{"compound": "Cs2In6Ge3Te14", "space_group": "P-3m1, No. 164", "method": "HSE06", "calculated band gap [eV]": 1.14}
{"compound": "RbIn3Cr2O8(OH)6", "space_group": "R-3m, No. 166", "method": "HSE06", "calculated band gap [eV]": 4.09}
{"compound": "Ag5Ga2", "space_group": "C2/c, No. 15", "method": "r2SCAN", "calculated band gap [eV]": 0.00}
{"compound": "GdMg2Ru", "space_group": "Cmcm, No. 63", "method": "r2SCAN", "calculated band gap [eV]": 0.00}